NiTiMoO6 (P2/c) by r2SCAN+U -> total moment μ_tot 0.00 μB per formula unit
CsZn2AlTe4 (cesium zinc aluminum telluride) (Ima2, #46) by HSE06+D3 -> total moment μ_tot 0.00 μB per formula unit